1. Hf2Zr2RuRh3 in Cm, #8, (2+2) SL: DFT-LDA density of states within about 0.4 eV of the Fermi level 0.498 states/eV per atom
2. Ti3Ir in Fm-3m, #225, neutral B interstitial (B_i), cell size N_atoms = 32: mBEEF density of states within about 0.4 eV of the Fermi level 1.296 states/eV per atom
3. HfFeB4 in Cmmm, #65, S-for-B substitution (SB) (site 2 of 3), 1 in every 16 substituted: r2SCAN+SOC density of states within about 0.4 eV of the Fermi level 0.350 states/eV per atom
4. Hf2ZrNbS8 in P3m1, #156, +1.6% axial strain along [1-100] at fixed cross-section: r2SCAN+D3(BJ) density of states within about 0.4 eV of the Fermi level 0.215 states/eV per atom, energy relative to the unstrained cell 2.441 meV/atom, uniaxial stress, positive in tension 2.383 GPa
5. TiW in Cmmm, #65: r2SCAN+rVV10 density of states within about 0.4 eV of the Fermi level 1.211 states/eV per atom
6. Ba2Mg6Ga3 in P31m, #157, neutral Mg-on-Ba antisite (MgBa), cell size N_atoms = 33: DFT-LDA (remark: doubtful: the cell's symmetry or starting geometry may have kept it from a lower structure) density of states within about 0.4 eV of the Fermi level 0.614 states/eV per atom
7. Ti2Pt9In in P4/mmm, #123: hybrid DFT (HSE06) density of states within about 0.4 eV of the Fermi level 0.316 states/eV per atom
8. LaCoInGaBi in P-1, #2, Pmmm ordered phase: hybrid DFT (HSE06) density of states within about 0.4 eV of the Fermi level 0.409 states/eV per atom